Computed values

With hybrid DFT (HSE06), we obtain for tetragonal Cl2Hg3Se2 in #115 a computed lowest direct bandgap of 0.75 eV. Experiment gives Cl2Hg3Se2 (I213) a band gap of 3.2 eV.